{"formula": "PtV2SnS8", "sg": "P2/m", "xc": "rVV10", "unit-cell volume [Å³]": 238.7, "number of formula units Z": 1}
{"formula": "SrScGa2", "sg": "Amm2", "xc": "DFT (PBEsol)", "unit cell volume (8 atoms) [Å³]": 192.6, "volume per atom [Å³]": 24.07}
{"formula": "SrAg5In7", "sg": "Imm2", "xc": "r2SCAN meta-GGA", "cell volume [Å³]": 578.2, "number of formula units Z": 2}
{"formula": "RhSe2", "sg": "P4_2/mnm", "xc": "DFT (PBE)", "volume of the conventional unit cell [Å³]": 130.8, "number of formula units Z": 2}
{"formula": "VHf2TaO8", "sg": "Cmm2", "xc": "SevenNet-0 (machine-learned potential)", "unit cell volume [Å³]": 292.6, "number of atoms in the cell": 24}
{"formula": "PbGe7", "sg": "Pmm2", "xc": "DFT (PBEsol)", "unit-cell volume [Å³]": 199.2, "number of formula units Z": 1}
{"formula": "Cs3Sc2NpSe6", "sg": "C2/m", "xc": "r2SCAN+rVV10", "unit-cell volume [Å³]": 731.3, "number of formula units Z": 2}
{"formula": "Ba2CaWO6", "sg": "I4/m", "xc": "PET-OMAD-S (machine-learned potential)", "cell volume (20 atoms) [Å³]": 292.6}
{"formula": "InAl2P2As", "sg": "Imm2", "xc": "DFT-LDA", "cell volume V (12 atoms) [Å³]": 265.4, "volume per atom [Å³]": 22.12}
{"formula": "Mn2Pt2SbSe", "sg": "P-4m2", "xc": "r2SCAN meta-GGA", "conventional cell volume [Å³]": 117.4, "number of atoms in the cell": 6}
{"formula": "WRh", "sg": "P4/mmm", "xc": "r2SCAN meta-GGA", "unit cell volume (2 atoms) [Å³]": 29.24}
{"formula": "Cu6CrO8", "sg": "Fm-3m", "xc": "r2SCAN+U", "cell volume V (60 atoms) [Å³]": 730.2}
{"formula": "PtCdS2", "sg": "P4/mmm", "xc": "DFT (PBEsol)", "volume of the conventional unit cell (Z = 1) [Å³]": 69.32, "volume per atom [Å³]": 17.33}
{"formula": "MgCl2·4H2O", "sg": "Pbcn", "xc": "r2SCAN+rVV10", "conventional cell volume (60 atoms) [Å³]": 629.4, "volume per atom [Å³]": 10.49}
{"formula": "BiInTeSe2", "sg": "R3m", "xc": "r2SCAN meta-GGA", "cell volume V (hexagonal axes, 15 atoms) [Å³]": 453.8}
{"formula": "AgRhS2", "sg": "P3m1", "xc": "SOGGA", "conventional cell volume [Å³]": 68.78, "number of formula units Z": 1}